Calculated properties

LiCe<sub>2</sub>AgO<sub>2</sub>Te<sub>2</sub> in P-4m2; r²SCAN; magnetic moment per formula unit 2.0 μB
Sb2F5 in C2/c; r2SCAN+rVV10; total magnetic moment per formula unit 0.00 μB
Na<sub>4</sub>ZnCr<sub>3</sub>O<sub>8</sub> in R-3m; r2SCAN+U; net magnetic moment 8.0 μB per formula unit
CrRh5 in Cmmm; AM05; net magnetic moment 0.69 μB per formula unit
Ga6S7 in P21/m; r2SCAN+rVV10; total spin moment per formula unit 0.00 μB
CoNi2 in P-3m1; r²SCAN; total magnetic moment 3.28 μB per formula unit
ScOs<sub>2</sub>O<sub>6</sub> in P2<sub>1</sub>/c; r²SCAN; total magnetic moment 0.00 μB/formula unit
Th<sub>3</sub>AsN<sub>3</sub> in R3m; r²SCAN; magnetic moment 0.00 μB/formula unit